Crystal; Space group; Theory; Result
hexagonal Zn2YLaGe2; P63/mmc; r2SCAN meta-GGA; "shear modulus of elasticity 57.9 GPa; tensile modulus 140 GPa; Poisson's coefficient ν 0.21; ρ 6.46 g/cc; bulk modulus B 79.1 GPa; A^U 0.27"
monoclinic IrCoLi4O6; C2; r2SCAN+U shifted to the HSE06 gap; "theoretical energy difference ΔE (absorption onset minus band gap) 0.01 eV; absorption threshold for vertical transitions at α = 10 μm⁻¹ 1.75 eV; α_direct at λ = 589 nm 6.6 per μm; photovoltaic efficiency limit of a 0.5 μm film from direct optical transitions 29.7 %"